Simulation summary

Within r2SCAN+rVV10 shifted to the HSE06 gap, PbYbBr4 (P2/m) is found to have a theoretical E_onset − Eg of 0.11 eV, an energy at which direct absorption first reaches 10 per micrometre of 2.97 eV, an absorption coefficient at 589 nm from direct transitions of 0.00 per μm and a theoretical maximum power conversion efficiency of a 0.5 μm thick solar cell from direct absorption of 14.8 %.
SiO2 (I-43m) was studied in DFT-r2SCAN, where its highest longitudinal piezoelectric constant e equals 0.11 C/m², its highest longitudinal piezoelectric charge constant d equals 2.8 pC/N, its maximum shear piezoelectric coefficient d equals 4.9 pC/N, its absolute hydrostatic piezoelectric constant dh equals 0.0 pC/N, its maximum longitudinal piezoelectric voltage coefficient g33* equals 101 mV m/N and its max. thickness-mode k² equals 1.0 %.
Sc4Ir2PdZn (R-3m) was studied in DFT-r2SCAN, where its ε2^inter(3 eV) equals 7.9 and its ε2^inter(5 eV) equals 14.
Within DFT-r2SCAN, Sc5AgSe8 (I-4) is found to have an electron effective mass m* of 1.06 mₑ.